- Eu2RhPd (Pmma): r2SCAN+U, with Eu²⁺ and U = 5 eV r2SCAN+U band gap including 4f electrons 0.00 eV